DFT results

Calculations on columbite TiO$_{2}$ with r2SCAN yield a square root of the 1D mean-square displacement of O at 0 K of 5.3 pm, a square root of the 1D mean-square displacement of O at room temperature of 7.0 pm, a square root of the 1D mean-square displacement of Ti at 0 K of 3.9 pm and a square root of the 1D mean-square displacement of Ti at room temperature of 6.5 pm.